Computed values

tetragonal Ag2BaGe2 (#139) by HSE12s+SOC -> volume of the unit cell 232.5 Å³, number of formula units Z 2
monoclinic CuFe3Sb4Te4 (#6) by HISS (remark: not the ground state; doubtful) -> cell volume V (Z = 1) 355.7 Å³
hexagonal PbNi2Y (#194) by DFT (r2SCAN) -> volume of the conventional unit cell (Z = 2) 145.2 Å³, volume per atom 18.15 Å³
tetragonal Zr2CaSrO6 (#121) by MACE-MPA-0 (machine-learned potential) -> conventional cell volume 280.4 Å³, number of formula units Z 2, volume per atom 14.02 Å³
hexagonal SnTe2 (tin ditelluride) (#186) by DFT-LDA -> conventional cell volume (Z = 2) 180.5 Å³
tetragonal CoTa4Ti5 (#123) by PET-OMat-S (machine-learned potential) -> unit-cell volume 167.8 Å³, number of atoms in the cell 10, volume per atom 16.78 Å³
tetragonal Tb5GeSi2 (#140) by DFT (r2SCAN) -> unit cell volume 780.5 Å³, number of formula units Z 4
monoclinic MnWO4 (manganese tungsten oxide) (#9) by r²SCAN+U -> unit cell volume 565.0 Å³, number of atoms in the cell 48, volume per atom 11.77 Å³
tetragonal CsNaClI (#123) by MACE-MPA-0 (machine-learned potential) -> unit cell volume 181.6 Å³, number of formula units Z 1
rhombohedral AcNaTe2 (#166) by r²SCAN+rVV10 -> unit-cell volume (hexagonal axes) 436.0 Å³, number of atoms in the cell 12, volume per atom 36.33 Å³
Hf11N15 (C2/m) by DFT (r2SCAN) -> unit cell volume 681.2 Å³, number of formula units Z 2
trigonal ordered Al0.5Ga0.5Sb (#156) by PET-OMat-S (machine-learned potential) -> volume of the conventional unit cell 120.6 Å³, number of atoms in the cell 4
orthorhombic Pd8NaCs15I16Cl32 (#44) by HSEsol -> unit cell volume 4684 Å³, number of formula units Z 2
cubic ordered FrBa0.5Sr0.5F3 (#225) by r²SCAN+D3(BJ) -> cell volume V 946.3 Å³, number of atoms in the cell 40
monoclinic Ag4TeCl2 (#9) by r²SCAN+rVV10 -> cell volume V (28 atoms) 648.5 Å³
tetragonal FeMn4Ta5 (#123) by DFT (r2SCAN) -> volume of the conventional unit cell 141.4 Å³, number of atoms in the cell 10
Mg2Sc3Ag (P4/mmm) by PET-OMat-S (machine-learned potential) -> unit-cell volume 132.8 Å³, number of atoms in the cell 6
α-sodium vanadium trioxide by r²SCAN+rVV10 -> unit cell volume (Z = 8) 537.2 Å³, volume per atom 13.43 Å³
ScRuNiZn (Pmmm) by DFT (PBEsol) -> cell volume V (4 atoms) 54.98 Å³
orthorhombic Zr3N2O3 (#63) by DFT (PBEsol) -> unit-cell volume (Z = 4) 451.5 Å³
B2 MnNi by MEAM (force field) -> volume of the unit cell 23.36 Å³, number of formula units Z 1
WMoRu6 (P-6m2) by MACE-MPA-0 (machine-learned potential) -> volume of the conventional unit cell 115.9 Å³, number of formula units Z 1
tetragonal PbRh4Li4Si3 (#107) by r²SCAN+SOC -> cell volume (Z = 2) 409.1 Å³
triclinic TlGe2SbSe6 (#1) by r²SCAN+rVV10 -> cell volume V 289.0 Å³, number of atoms in the cell 10
trigonal Al6Si6B7N7Se6 (#143) by r²SCAN+rVV10 -> volume of the conventional unit cell 560.0 Å³, number of atoms in the cell 32
rhombohedral NiCo3PdPt (#160) by EAM (force field) -> volume of the unit cell (hexagonal axes, 18 atoms) 221.2 Å³
orthorhombic CuYBaS2Te (#63) by DFT (PBEsol) -> conventional cell volume 632.4 Å³, number of formula units Z 4
monoclinic Ti3Si3S2O2 (#5) by DFT (PBE) -> volume of the conventional unit cell (20 atoms) 294.1 Å³
orthorhombic Cd2MgO3 (#36) by DFT (r2SCAN) -> volume of the conventional unit cell 349.7 Å³, number of formula units Z 4, volume per atom 14.57 Å³
Nowotny–Juza lithium zinc phosphide by DFT (r2SCAN) -> volume of the conventional unit cell 185.9 Å³, number of atoms in the cell 12
monoclinic BeLiH3 (#5) by DFT (r2SCAN) -> unit-cell volume (Z = 4) 182.8 Å³, volume per atom 9.140 Å³
BeZn3Te4 (I-42m) by DFT (r2SCAN) -> unit cell volume (Z = 2) 428.4 Å³